Calculated properties

Cd2AsI (I-42d), keeping the Cd2AsBr lattice; HSE06; average nearest-neighbor distance: 2.647 angstrom; average distance from the I site to its 4 nearest neighbors: 3.006 angstrom
Zr2Al3, film with its surfaces parallel to the (110) planes, ~9 Å thick ({210} of the parent cubic lattice), outermost Al replaced by Sn; PBEsol; average nearest-neighbor distance: 2.860 angstrom; height difference Δz between the highest and lowest atoms: 8.544 angstrom; d_NN between a substituted site and the rest of the film: 2.895 angstrom
Ge2Bi2Se5, free-standing 2D crystal, under an in-plane biaxial strain of +0.5%; HSE06; average nearest-neighbor distance: 2.832 angstrom; height difference Δz between the highest and lowest atoms: 13.40 angstrom; minimum distance from Ge to its nearest neighbors: 2.830 angstrom; d_max from Ge to its first coordination shell: 2.846 angstrom
Al3Ga4N4P3 (Imm2), uniaxially strained by +4.5% along [010], zero transverse strain; r²SCAN+rVV10; average nearest-neighbor distance: 2.102 angstrom; minimum distance from P to its nearest neighbors: 2.297 angstrom; d_max from P to its first coordination shell: 2.327 angstrom
ordered In0.8Ga0.2Te(010) (Immm), 9.2 Å thin film; r2SCAN; average nearest-neighbor distance: 3.040 angstrom; film thickness (nucleus to nucleus): 6.561 angstrom; minimum distance between any two atoms: 2.919 angstrom
PdAu5Zn4 (Cmmm), keeping the PdAu5Cu4 lattice; r2SCAN; average nearest-neighbor distance: 2.669 angstrom; average distance from the Zn site to its 12 nearest neighbors: 2.726 angstrom
LaBi2O4Cl (P4/mmm), on the lattice of TmBi2O4Cl; PBEsol; average nearest-neighbor distance: 2.367 angstrom; average distance from the La site to its 8 nearest neighbors: 2.439 angstrom
Zn7Al(100) (I4/mmm), 7.7 Å thin film; r2SCAN; average nearest-neighbor distance: 2.704 angstrom; film thickness (nucleus to nucleus): 6.165 angstrom; minimum distance between any two atoms: 2.672 angstrom
TaFeIr2 (I-4m2), keeping the CrFeIr2 lattice; r2SCAN; average nearest-neighbor distance: 2.613 angstrom; average distance from the Ta site to its 12 nearest neighbors: 2.667 angstrom
ZnSe, [110]–[001] shear strain: +5.4%; r2SCAN; average nearest-neighbor distance: 2.434 angstrom; minimum distance from Zn to its nearest neighbors: 2.434 angstrom; d_max from Zn to its first coordination shell: 2.475 angstrom
beta-GaTe, uniaxially strained by +2.4% along [1-100], zero transverse strain; r²SCAN+D3(BJ); average nearest-neighbor distance: 2.552 angstrom; minimum distance from Te to its nearest neighbors: 2.674 angstrom; d_max from Te to its first coordination shell: 2.690 angstrom
Ca2AuO2Br (R-3m), (11-20) surface, 3.8 Å film; HSE06; average nearest-neighbor distance: 2.198 angstrom; film thickness (nucleus to nucleus): 2.391 angstrom; minimum distance between any two atoms: 1.993 angstrom
La2NiGaSi2 (Imm2), (100) surface, 4.1 Å film; r2SCAN; average nearest-neighbor distance: 2.564 angstrom; film thickness (nucleus to nucleus): 3.058 angstrom; minimum distance between any two atoms: 2.302 angstrom
Al3P2Sb (Immm), keeping the Al3As2Sb lattice; r2SCAN; average nearest-neighbor distance: 2.541 angstrom; average distance from the P site to its 6 nearest neighbors: 2.635 angstrom
HgGeSe (P21/m), (010) surface, 5.9 Å film; PBEsol; average nearest-neighbor distance: 2.635 angstrom; film thickness (nucleus to nucleus): 4.485 angstrom; minimum distance between any two atoms: 2.345 angstrom
SrCa4Au2 (P21/m), (001) surface, 8.1 Å film; r2SCAN; average nearest-neighbor distance: 2.984 angstrom; film thickness (nucleus to nucleus): 7.438 angstrom; minimum distance between any two atoms: 2.898 angstrom
Sr2Al3Ge (R-3m), on the lattice of Sr2Al3Sn; r2SCAN; average nearest-neighbor distance: 3.098 angstrom; average distance from the Ge site to its 6 nearest neighbors: 3.045 angstrom
InGaTe3(010) (P21/c), 8.1 Å thin film; HSE06; average nearest-neighbor distance: 2.619 angstrom; film thickness (nucleus to nucleus): 7.281 angstrom; minimum distance between any two atoms: 2.510 angstrom
Ag4SeO5 (I4/m), keeping the Ag4TeO5 lattice; r2SCAN; average nearest-neighbor distance: 2.023 angstrom; average distance from the Se site to its 6 nearest neighbors: 1.863 angstrom
AgScSe2 (I-42d), keeping the AgInSe2 lattice; r2SCAN; average nearest-neighbor distance: 2.606 angstrom; average distance from the Sc site to its 4 nearest neighbors: 2.578 angstrom
Ac2YTl3Te6 (C2/m), +2% equibiaxial strain in (010), other strain components zero; HSE06; average nearest-neighbor distance: 3.273 angstrom; minimum distance from Te to its nearest neighbors: 3.139 angstrom; d_max from Te to its first coordination shell: 3.742 angstrom
IrIn4 (Im-3m), on the lattice of CoIn4; r2SCAN; average nearest-neighbor distance: 2.653 angstrom; average distance from the Ir site to its 8 nearest neighbors: 2.653 angstrom
CH4 (I-43m); HSE06+D3; average nearest-neighbor distance: 1.089 angstrom; minimum distance from C to its nearest neighbors: 1.089 angstrom; d_max from C to its first coordination shell: 1.089 angstrom
Ti4ZrRh (P4/mmm), keeping the Hf4ZrRh lattice; r2SCAN; average nearest-neighbor distance: 2.922 angstrom; average distance from the Ti site to its first coordination shell: 3.096 angstrom